* Ca2CuAu4Al3 (P-4m2): r2SCAN total DOS at the Fermi energy calculated with SOC 0.43 per eV per atom
* rhombohedral HfCo2NiO6 (No. 146), (0001) plane strained biaxially by +1.6%: PBEsol average of the two in-plane principal stresses (tension taken as positive) 4.772 GPa
* tetragonal VK2RbO4 (No. 121): r²SCAN shifted to the HSE06 gap direct absorption onset at α = 1 μm⁻¹ 5.55 eV, computed onset energy in excess of the band gap Eg 0.11 eV, direct absorption onset at α = 10 μm⁻¹ 5.66 eV, optical absorption coefficient for vertical transitions at a wavelength of 589 nm 0.00 per μm, maximum theoretical PV efficiency for a 0.5-micrometer-thick absorber (direct absorption only) 0.0 %
* orthorhombic LiSb3O4Br2 (No. 38), (100) plane strained biaxially by -2%: r2SCAN computed direct band gap 3.064 eV
* tetragonal Pd2YGeSi (No. 107): r2SCAN modulus of rigidity 50.2 GPa, modulus of elasticity 134 GPa, Poisson's ratio 0.33, volumetric mass density 7.62 g/cc, hydrostatic bulk modulus 131 GPa, universal anisotropy factor AU 0.31
* post-titanite CaGe2O5, cobalt replacing germanium (Co_Ge), site multiplicity 4, Wyckoff letter e, coordinates 0 0 0.25: r²SCAN with HSE06 band edges charge-state transition level (+1/0) referenced to the VBM 1.17 eV, charge-state transition level (+1/0) under the CBM 3.71 eV, charge-state transition level (0/-1) referenced to the VBM 2.44 eV, charge-state transition level (0/-1) under the CBM 2.44 eV, charge-state transition level (-1/-2) referenced to the VBM 4.52 eV, charge-state transition level (-1/-2) under the CBM 0.36 eV
* tetragonal AuTi2ScN (No. 123): r2SCAN Ti quadrupolar coupling constant CQ (absolute value) 53.2 MHz, highest zero-field quadrupole resonance frequency of the Ti nuclei 11.3 MHz, N-site Vzz 0.43 ×10²¹ V/m², N-site field-gradient asymmetry parameter 0.12, N quadrupolar coupling constant CQ (absolute value) 0.214 MHz, highest zero-field quadrupole resonance frequency of the N nuclei 0.167 MHz
* tetragonal La4CaN4 (No. 87): r2SCAN B0 82 GPa
* cubic Rh6Mg2N (No. 225): r2SCAN (remark: metallic, and in good metals electrons carry most of the heat) bulk-to-shear modulus ratio 2.24, longitudinal sound velocity 6.00 km/s, shear-wave speed cs 3.18 km/s, Debye sound velocity vD 3.55 km/s, Debye temperature 445 K, glass limit of κ_lat 1.2 W m-1 K-1
* hexagonal Fe5Zr (No. 191): r2SCAN (remark: metallic, and in good metals electrons carry most of the heat) bulk-to-shear modulus ratio 1.78, longitudinal sound velocity 5.99 km/s, shear-wave speed cs 3.39 km/s, Debye sound velocity vD 3.77 km/s, Debye temperature 467 K, glass limit of κ_lat 1.2 W m-1 K-1
* glassy Al0.5Si0.5O1.57N0.12: r²SCAN+rVV10 (remark: a learned potential made the glass) high-frequency dielectric constant 2.59, static dielectric constant 6.54
* Na2Li8Cu19 (P-3m1): r²SCAN+rVV10 formation enthalpy 0.05 eV per atom
* VO2 (Fm-3m): RPA@r²SCAN formation enthalpy -2.17 eV per atom; vs lab value: VO2 (α): formation enthalpy = -713.7 kJ/mol (298 K)
* monoclinic RbCsSiTe2S (No. 12): r²SCAN+SOC energy separation of the spin-split valence bands 0.00 meV, spin-splitting parameter α of the valence band 0.00 eV Å, SOC-induced conduction-band spin splitting 0.00 meV, spin-splitting coefficient αCB 0.00 eV Å
* Al(SO4)(OH) (C2/c), holes: r²SCAN+SOC maximum power factor per unit relaxation time (PF/τ) at 300 K 18 ×10¹⁰ W/(m K² s), maximum power factor per unit relaxation time (PF/τ) at 600 K 29 ×10¹⁰ W/(m K² s), maximum power factor per unit relaxation time (PF/τ) at 900 K 32 ×10¹⁰ W/(m K² s)
* triclinic silver dimolybdate, Er substituting for Ag, 2i position, fractional coordinates 0.23, 0.73, 0.54: HSE06 (remark: further charges may be stable; 4f levels left out) charge-state transition level (+2/+1) referenced to the VBM 2.12 eV, charge-state transition level (+2/+1) under the CBM 0.96 eV
* monoclinic RhAlCa2O6 (No. 14): r2SCAN modulus of rigidity 92.4 GPa, modulus of elasticity 238 GPa, Poisson's ratio 0.29, volumetric mass density 4.77 g/cc, hydrostatic bulk modulus 188 GPa, universal anisotropy factor AU 0.09
* trigonal ZnCuOS(11-20) (No. 156), 8.3 Å thick: PBEsol D(E) averaged from about 0.2 eV below to about 0.2 eV above EF 0.533 states/eV per atom
* tetragonal Ru2CaB2 (No. 139): r2SCAN volume per atom 15.5 Å³/atom
* hexagonal InPd2La(0001) (No. 194), terminated by La over Pd and, on the other side, terminated by Pd over In: r2SCAN average surface energy 1.09 J/m^2, isotropic part of the mean tensile surface stress 0.5 N/m
* tetragonal ZnIr2V (No. 123), (001) plane strained biaxially by -1%: r2SCAN a 2.797 Å, c lattice constant 6.946 Å, volumetric mass density 15.30 g/cc, nearest-neighbor distance averaged over all atoms 2.612 Å, minimum first-shell distance around Ir 2.591 Å, maximum first-shell bond length around iridium 2.797 Å
* orthorhombic InY3S6 (No. 36), -0.75% [100] uniaxial strain: PBEsol strain-induced change in total energy 0.494 meV per atom, uniaxial stress (tension positive) -0.873 GPa
* monoclinic Mo2Dy5O12 (No. 5): HSE06 (remark: 4f levels left out) computed lowest direct bandgap 1.49 eV
* monoclinic SnNiCu4 (No. 5): MACE-MPA-0 (machine-learned potential) volume per atom 13.3 Å³/atom
* In5P3S3 (Pmm2), (010) surface: r²SCAN+rVV10 surface energy γ 0.69 J/m^2
* monoclinic GdTlSiS4 (No. 4): HSE06 computed lowest direct bandgap 3.57 eV, computed band gap with SOC 3.32 eV
* LaNi2In5 (Immm): r2SCAN real part of the dielectric constant at a wavelength of 633 nm -0.97, ε″(633 nm) 21
* zircon VLuO4: r²SCAN+D3 formation enthalpy -3.26 eV per atom
* cubic Ag4Pd6Mg5Si16 (No. 216): r2SCAN orientationally averaged coefficient of linear thermal expansion αL at 300 K from fully quasiharmonic r²SCAN calculations 15.0 ppm/K, percentage of the positive CTE contribution offset by negative-Grüneisen modes at 300 K (r2SCAN) 0.00 %
* tetragonal Al4BeRh5(110) (No. 123): r2SCAN work function φ 4.80 eV
* orthorhombic ScCuLa2S5 (No. 36): r2SCAN density of states effective mass for electrons 2.0 m_e, effective density of states in the conduction band at 300 K 7.2e+19 cm^-3, energy difference between the first and second conduction bands 0.30 eV, effective mass of holes 0.83 m_e, hole DOS mass mdh 1.0 m_e, effective density of states in the valence band at 300 K 2.5e+19 cm^-3
* tetragonal RuTaSrAs2 (No. 119): r2SCAN imaginary part of the dielectric constant due to interband transitions at 0.5 eV 23, imaginary part of the dielectric constant due to interband transitions at 0.75 eV 17, imaginary part of the dielectric constant due to interband transitions at 1 eV 19, imaginary part of the dielectric constant due to interband transitions at 1.25 eV 21, imaginary part of the dielectric constant due to interband transitions at 1.5 eV 15, imaginary part of the dielectric constant due to interband transitions at 2 eV 9.9